Simulation summary

## K2SiP2 (Ibam, No. 72)
HSE results
unit cell volume (20 atoms): 546.0 Å³
volume per atom: 27.30 Å³

## MgTi3C (Pm-3m, No. 221)
r²SCAN results
unit-cell volume: 76.59 Å³
number of atoms in the cell: 5

## GaAl3N4 (Pm, No. 6)
r²SCAN results
unit cell volume: 85.12 Å³
number of formula units Z: 1

## Ca2MgIr2 (Immm, No. 71)
r²SCAN results
cell volume: 214.5 Å³
number of formula units Z: 2